{"compound": "amorphous Hf31Zr29La21Nb19 oxide", "method": "r2SCAN+rVV10", "remark": "a learned potential made the glass; this method failed its lab check; its conductivities tend to be low", "harmonic (Allen-Feldman) thermal conductivity at 100 K [W/(m K)]": 0.416, "harmonic (Allen-Feldman) thermal conductivity at 150 K [W/(m K)]": 0.569, "harmonic (Allen-Feldman) thermal conductivity at 200 K [W/(m K)]": 0.681, "harmonic (Allen-Feldman) thermal conductivity at 250 K [W/(m K)]": 0.761, "harmonic (Allen-Feldman) thermal conductivity at 400 K [W/(m K)]": 0.888, "harmonic (Allen-Feldman) thermal conductivity at 500 K [W/(m K)]": 0.927}
{"compound": "CsNaTe", "space_group": "P4/nmm", "system": "hole-type charge carriers", "method": "HSE06+SOC", "Seebeck coefficient at room temperature and a carrier concentration of 1e+18 cm⁻³ [uV/K]": 486, "Seebeck coefficient at room temperature and a carrier concentration of 1e+19 cm⁻³ [uV/K]": 291, "Seebeck coefficient at room temperature and a carrier concentration of 1e+20 cm⁻³ [uV/K]": 116, "Seebeck coefficient at room temperature and a carrier concentration of 1e+21 cm⁻³ [uV/K]": 40}